First-principles data

glassy Sb₀.₄Se₀.₆ was studied in r²SCAN+rVV10 (remark: a learned potential made the glass), where its mass per unit volume equals 5.20 g cm⁻³. Within r²SCAN, NiPd3Au3Al (space group C2) is found to have a theoretical density of 13.63 g cm⁻³ and a mean NN distance of 2.671 Å. B1 CdO was studied in r²SCAN+D3(BJ), where its theoretical density equals 8.181 g cm⁻³, its mean NN distance equals 2.353 Å, its a-axis length equals 4.706 Å and its average distance from the Cd site to its 4 nearest neighbors equals 2.353 Å. Experiment gives CdO (Fm-3m) a density of 8.15 g/cm³ (293 K, crystalline) and a = 4.689 Å (298 K). Pr₃CBr₅ (space group C2/m) was studied in r²SCAN+rVV10, where its theoretical density equals 5.24 g cm⁻³ and its energy above the convex hull of competing phases equals 79 meV atom⁻¹. Within r²SCAN, ScHfPt₆ (space group P4/mmm) is found to have a theoretical density of 18.19 g cm⁻³, an energy above the convex hull of competing phases of -4 meV atom⁻¹, an E_coh of 6.71 eV atom⁻¹ and a DOS(EF) of 0.43 per eV per atom. amorphous Hf72Ti28 oxide was studied in r²SCAN+rVV10 (remark: a learned potential made the glass), where its mass per unit volume equals 8.09 g cm⁻³. Ca₃SiBr₂ (space group C2/m) was studied in r²SCAN, where its theoretical density equals 2.90 g cm⁻³, its energy above the convex hull of competing phases equals 32 meV atom⁻¹ and its E_coh equals 3.67 eV atom⁻¹. Within r²SCAN, InMo₂N₃ (space group P6₃/mmc) is found to have a theoretical density of 8.17 g cm⁻³, an E_coh of 5.13 eV atom⁻¹ and a DOS(EF) of 0.184 per eV per atom. Within r²SCAN, Ni₇RhAs₇Se₈S (space group P1) is found to have a theoretical density of 7.01 g cm⁻³, an energy above the convex hull of competing phases of 29 meV atom⁻¹, an E_coh of 3.73 eV atom⁻¹ and a DOS(EF) of 0.42 per eV per atom. UO₃ (space group Pnma) was studied in r²SCAN, where its theoretical density equals 6.55 g cm⁻³, its energy above the convex hull of competing phases equals -80 meV atom⁻¹ and its E_coh equals 6.73 eV atom⁻¹. Experimentally, UO3 (α, hexagonal, P-3m1) has a density of 8.34 g/cm³ (X-ray). Ni₉Sn (space group Cmmm) was studied in r²SCAN, where its theoretical density equals 9.46 g cm⁻³, its energy above the convex hull of competing phases equals 38 meV atom⁻¹, its E_coh equals 4.53 eV atom⁻¹ and its DOS(EF) equals 1.02 per eV per atom. Within r²SCAN+rVV10, La₂ZnNiS₆ (space group Pc) is found to have a theoretical density of 4.77 g cm⁻³, an energy above the convex hull of competing phases of 108 meV atom⁻¹, an E_coh of 4.85 eV atom⁻¹ and a DOS(EF) of 0.11 per eV per atom. Within r²SCAN+U, La₂MnRhO₆ (space group C2/m) is found to have a theoretical density of 7.16 g cm⁻³. Within r²SCAN, Nb₂ReB₂ (space group P4/mbm) is found to have a theoretical density of 10.90 g cm⁻³, an energy above the convex hull of competing phases of -37 meV atom⁻¹, an E_coh of 7.24 eV atom⁻¹ and a DOS(EF) of 0.31 per eV per atom. glassy (CaO)₀.₅₈₁(Al₂O₃)₀.₂₇₁(SiO₂)₀.₀₇₉(MgO)₀.₀₆₉ was studied in r²SCAN+rVV10 (remark: a learned potential made the glass), where its mass per unit volume equals 2.91 g cm⁻³. Within SCAN, Be₂NH (space group R3̄m) is found to have a theoretical density of 1.97 g cm⁻³.